PBEsol+D3(BJ)-ATM predicts that Sr₃PBr₃ [No. 221] has a calculated smallest direct gap of 1.281 eV.

r2SCAN gives AlAgY₂ [No. 123] a width of the hyperbolic region of 0.00 eV and a ⟨ε2^inter⟩ (800–2500 nm) of 25.

r2SCAN predicts that Zn₂Pt [No. 187] (NM calculation) has an E_form of -0.39 eV/atom.

r2SCAN+rVV10 gives the (213̄1) face of K₃SbSe₄ [No. 161] a surface energy σ of 0.34 J/m².